Cs4NpO5 in I4 by r²SCAN+rVV10 -> E_hull 49 meV atom⁻¹, E_coh 4.55 eV/atom, volumetric mass density 6.09 g/cm^3, SOC-corrected formation energy -2.349 eV/atom